According to r2SCAN+D3(BJ), ordered Ta0.75Nb0.25Se2 in Imm2 has a unit cell volume of 534.8 Å³, a number of atoms in the cell of 24 and a volume per atom of 22.28 Å³.
According to GGA-PBEsol, MnCr3Ga4 in P4/mmm has a unit-cell volume (8 atoms) of 105.1 Å³.
According to PET-MAD-S 1.6 (machine-learned potential), Hg2ZnS3 in Imm2 has a unit cell volume of 284.5 Å³ and a number of formula units Z of 2.
At the r²SCAN level, Y3Au2Ga in P4/mmm shows a volume of the unit cell (6 atoms) of 137.9 Å³ and a volume per atom of 22.98 Å³.
At the SevenNet-l3i5 (machine-learned potential) level, V5Mn4Cu in P4/mmm shows a unit cell volume (Z = 1) of 120.1 Å³.
At the r2SCAN+D3(BJ) level, K2PBr5 in I4mm shows a unit cell volume of 520.8 Å³ and a number of formula units Z of 2.
According to PBEsol+D3(BJ), Al8Sn in I4/mmm has a volume of the unit cell (18 atoms) of 301.7 Å³.
According to r²SCAN, TlLuMo2O8 in P-3m1 has a unit cell volume (Z = 1) of 228.2 Å³.
According to rMS-RPBEl, V2Co in I4/mcm has a cell volume of 149.9 Å³, a number of atoms in the cell of 12 and a volume per atom of 12.49 Å³.
According to HSEsol, ZnSb2Te4 in Fd-3m has a unit cell volume of 1802 Å³ and a number of atoms in the cell of 56.
According to PET-OMat-S (machine-learned potential), Mg3Y in Pm-3m has a cell volume V of 101.1 Å³ and a number of atoms in the cell of 4.
At the GGA-PBE level, zinc-blende Sn0.5Ge0.5 shows a unit cell volume (8 atoms) of 240.2 Å³.
According to r²SCAN, ThIr2 in Fd-3m has a cell volume V of 452.2 Å³ and a number of atoms in the cell of 24.
At the HSEsol level, Na2Ga2GeS6 in Fdd2 shows a unit cell volume (Z = 8) of 2045 Å³.
At the GGA-PBE level, SiO2 (silicon dioxide) in I4/mcm shows a volume of the unit cell of 178.4 Å³ and a number of formula units Z of 4.
At the rVV10 level, ordered In0.25Ga0.75Te0.75S0.25 in P3m1 shows a volume of the unit cell of 245.3 Å³ and a number of atoms in the cell of 8.
According to GGA-PBE, MoN (molybdenum mononitride) in P63mc has a cell volume V (Z = 2) of 47.91 Å³.
At the MACE-MPA-0 (machine-learned potential) level, tetragonal SrNbO3 shows a conventional cell volume of 268.9 Å³, a number of atoms in the cell of 20 and a volume per atom of 13.45 Å³.
According to PET-OMat-S (machine-learned potential), Ba4Co3NiGa8 in Cm has a cell volume V (Z = 2) of 719.6 Å³ and a volume per atom of 22.49 Å³.
According to SOGGA, TaSi2 (tantalum disilicide) in Fddd has a cell volume V (24 atoms) of 341.4 Å³ and a volume per atom of 14.23 Å³.
According to MACE-MPA-0 (machine-learned potential), YNi2Si2 in I4/mmm has a unit cell volume of 152.2 Å³ and a number of atoms in the cell of 10.
According to r²SCAN, iridarsenite (iridium diarsenide) has a cell volume of 211.7 Å³ and a number of formula units Z of 4.
According to GGA-PBEsol, SrNiMnGe2 in I-4m2 has a conventional cell volume (Z = 2) of 178.8 Å³.
At the HSE06 level, PtAu3 in P4/mmm shows a unit cell volume (4 atoms) of 67.58 Å³.